Calculated properties

## In4GaAs5 [Imm2]
PET-MAD-S 1.6+D3(BJ) (machine-learned potential) results
unit cell volume (20 atoms): 536.5 Å³
volume per atom: 26.83 Å³

## Rb2LiPuCl6 [Fm-3m]
r2SCAN+rVV10 results
cell volume (Z = 4): 1122 Å³
volume per atom: 28.05 Å³

## TaCoGe2Si2 [R3m]
DFT (PBE) results
volume of the conventional unit cell (hexagonal axes): 284.1 Å³
number of atoms in the cell: 18
volume per atom: 15.78 Å³

## TbNi4B4 [P4_2/n]
DFT (PBE) results
unit cell volume: 189.5 Å³
number of atoms in the cell: 18
volume per atom: 10.53 Å³

## HgCd3 [P6_3/mmc]
r2SCAN+rVV10 results
cell volume: 173.0 Å³
number of formula units Z: 2
volume per atom: 21.62 Å³

## CoPd4Ag [P4/mmm]
DFT (r2SCAN) results
volume of the conventional unit cell: 88.38 Å³
number of atoms in the cell: 6
volume per atom: 14.73 Å³

## SrZnMoF7 [P2_1/c]
DFT (r2SCAN) results
unit-cell volume (40 atoms): 525.2 Å³

## K2Pt3Se4 [Fmmm]
SevenNet-l3i5 (machine-learned potential) results
unit-cell volume: 1018 Å³
number of formula units Z: 4
volume per atom: 28.27 Å³